First-principles data

gallium vanadate (Cmcm), vanadium self-interstitial / r2SCAN with HSE06 band edges / emission bandwidth at room temperature for electron capture by a center of charge +5: 0.53 eV
Ca2ClO4V (Pbcm), Cl vacancy defect (Va_Cl) / r2SCAN with HSE06 band edges (remark: further charges may be stable) / FWHM at room temperature of the luminescence from hole capture by a centre of charge 0: 0.70 eV
monoclinic barium orthotitanate, Sm-for-Ba substitution (Sm_Ba), reduced coordinates (0.03, -0.0, 0.3), position 4e / r2SCAN with HSE06 band edges / FWHM at room temperature of the luminescence from hole capture by a centre of charge 0: 0.72 eV
Mg2ZnO3 (P-3m1), Zn vacancy / r2SCAN with HSE06 band edges / emission bandwidth at room temperature for electron capture by a center of charge -1: 0.66 eV
SrLaGaO4 (I4mm), N on O's site, site 4b at 0 0.5 0.15 / r2SCAN with HSE06 band edges (remark: further charges may be stable) / emission bandwidth at room temperature for electron capture by a center of charge 0: 0.60 eV
LiO2Rb5Te (P4/mmm), Mg-for-Li substitution (Mg_Li) / r2SCAN+rVV10 with HSE06 band edges / FWHM at room temperature of the luminescence from hole capture by a centre of charge 0: 0.39 eV
ErNaO2 (C2/c), Mg-for-Na substitution (Mg_Na), reduced coordinates (0, 0.82, 0.25), position 4e / r2SCAN with HSE06 band edges (remark: further charges may be stable) / FWHM at room temperature of the luminescence from hole capture by a centre of charge 0: 0.58 eV
Cs2LiScCl6 (R-3m), Ba on Cs's site, site 6c at 0 0 0.13 / r2SCAN+rVV10 with HSE06 band edges (remark: further charges may be stable) / FWHM at room temperature of the luminescence from hole capture by a centre of charge 0: 0.52 eV
CuRb2Se4Ta (Fddd), W-for-Ta substitution (W_Ta) / r2SCAN+rVV10 with HSE06 band edges / FWHM at room temperature of the luminescence from hole capture by a centre of charge 0: 0.27 eV
In2Se3TeZn (P1), N-for-Te substitution (N_Te) / r2SCAN+rVV10 with HSE06 band edges (remark: further charges may be stable) / emission bandwidth at room temperature for electron capture by a center of charge 0: 0.33 eV
Sr2GaNbO6 (I4/m), Ga on Sr's site / r2SCAN with HSE06 band edges / FWHM at room temperature of the luminescence from hole capture by a centre of charge -1: 0.74 eV
BaPdS2 (Cmcm), antisite Pd on the Ba sublattice (Pd_Ba) / r2SCAN+rVV10 with HSE06 band edges / FWHM at room temperature of the luminescence from hole capture by a centre of charge -2: 0.25 eV